Simulation summary

Task: estimate the PET-OMat-S+D3(BJ) (machine-learned potential) result for Hf1 O8 Ti1 Zr2 (Pm, monoclinic).
Answer: volume of the unit cell 135.5 Å³ and number of atoms in the cell 12

Q: What does r2SCAN+rVV10 give for Cs1 I3 Yb1 (Pnma, orthorhombic)?
A: The volume of the unit cell is 882.6 Å³ and the number of atoms in the cell is 20.

Task: estimate the PBE result for O3 Sn1 Ti1 (Imma, orthorhombic).
Answer: unit cell volume 245.3 Å³ and number of atoms in the cell 20

Q: What does PBEsol give for Ge2 Mn1 Ni1 Y1 (I-4m2, tetragonal)?
A: The conventional cell volume (10 atoms) is 161.8 Å³.

Q: What does PET-OMat-S (machine-learned potential) give for C3 Hf1 Nb2 Ta3 (P3m1, trigonal)?
A: The volume of the conventional unit cell is 129.9 Å³, the number of formula units Z is 1 and the volume per atom is 14.44 Å³.

Q: What does PBEsol give for CsCl-type HfRu?
A: The cell volume (2 atoms) is 33.04 Å³.

Q: What does r2SCAN give for Co1 Cu2 Se4 Ti1 (I-42m, tetragonal)?
A: The volume of the unit cell is 345.9 Å³ and the number of atoms in the cell is 16.

Task: estimate the r2SCAN result for KAu3Cd4 (P4/mmm).
Answer: unit-cell volume (Z = 1) 195.3 Å³

Task: estimate the r2SCAN result for Ga2 O1 (P21/c, monoclinic).
Answer: cell volume 405.8 Å³, number of formula units Z 8 and volume per atom 16.91 Å³

Q: What does HSE06 give for Bi2 La4 Sb2 Sc1 Zr3 (C2, monoclinic)?
A: The unit cell volume is 691.4 Å³ and the number of atoms in the cell is 24.

Q: What does r2SCAN+D4 give for Al1 Ca2 O6 Ta1 (P21/c, monoclinic)?
A: The volume of the unit cell (Z = 2) is 220.0 Å³.

Task: estimate the r2SCAN result for H5 La1 Pt1 (C2/c, monoclinic).
Answer: unit cell volume 296.2 Å³ and number of atoms in the cell 28

Q: What does PBEsol give for Ru2N (R-3m)?
A: The unit cell volume (hexagonal axes) is 96.99 Å³, the number of atoms in the cell is 9 and the volume per atom is 10.78 Å³.

Q: What does r2SCAN give for Al32 O45 (R32, rhombohedral)?
A: The cell volume V (hexagonal axes) is 2030 Å³ and the number of atoms in the cell is 231.

Task: estimate the r2SCAN result for Cu5 Sn4 (Imm2, orthorhombic).
Answer: unit cell volume (Z = 2) 316.6 Å³

Q: What does PBE give for NbFeGe (Ima2)?
A: The cell volume is 525.6 Å³ and the number of formula units Z is 12.

Task: estimate the PBEsol result for Mo1 P3 Ta1 W1 (R3, rhombohedral).
Answer: unit cell volume (hexagonal axes) 262.8 Å³, number of atoms in the cell 18 and volume per atom 14.60 Å³

Q: What does r2SCAN+U give for Co2 F12 Na5 (R3, rhombohedral)?
A: The unit-cell volume (hexagonal axes) is 750.7 Å³ and the number of atoms in the cell is 57.

Task: estimate the OFR2 result for Ge1 Ru2 (P-62m, hexagonal).
Answer: cell volume V (Z = 3) 127.5 Å³

Task: estimate the r2SCAN result for Na1 Pd3 Sr2 Zn2 (Cmcm, orthorhombic).
Answer: unit cell volume 717.8 Å³ and number of atoms in the cell 32

Q: What does PBEsol give for Cu1 La1 S3 Sn1 (P21/m, monoclinic)?
A: The unit cell volume (Z = 2) is 273.3 Å³ and the volume per atom is 22.77 Å³.

Task: estimate the r2SCAN result for Cd1 F6 Mg1 Na2 (R3, rhombohedral).
Answer: cell volume (hexagonal axes) 780.2 Å³ and number of atoms in the cell 60

Q: What does PBE give for B2 P4 Pt1 Si2 (P1, triclinic)?
A: The unit cell volume is 132.4 Å³ and the number of formula units Z is 1.

Task: estimate the RPBE result for C15 CaPt2 (Fd-3m, cubic).
Answer: unit cell volume (24 atoms) 468.7 Å³

Task: estimate the r2SCAN result for Hf2 Mn1 Rh1 (Fm-3m, cubic).
Answer: volume of the conventional unit cell (16 atoms) 261.6 Å³

Task: estimate the r2SCAN+rVV10 result for Ba3PS (P3m1).
Answer: unit cell volume 209.6 Å³ and number of formula units Z 1

Q: What does r2SCAN give for Ce1 N2 Ra1 (P63/mmc, hexagonal)?
A: The unit cell volume (8 atoms) is 154.2 Å³.

Q: What does LDA give for CuAl (Pm-3m)?
A: The volume of the conventional unit cell is 25.11 Å³ and the number of formula units Z is 1.

Q: What does PBE+D3(BJ) give for Mo1 Se3 Te1 W1 (P3m1, trigonal)?
A: The volume of the conventional unit cell is 124.9 Å³ and the number of formula units Z is 1.

Q: What does PBEsol give for Cd3PbS2Te2 (R3m)?
A: The conventional cell volume (hexagonal axes) is 745.8 Å³ and the number of atoms in the cell is 24.

Task: estimate the r2SCAN result for Al2 Hf2 Ni3 Pt1 (P3m1, trigonal).
Answer: unit cell volume (Z = 1) 119.1 Å³

Q: What does r2SCAN give for Co4 Cu1 Nb2 W1 (Pmmm, orthorhombic)?
A: The unit cell volume (Z = 1) is 101.9 Å³.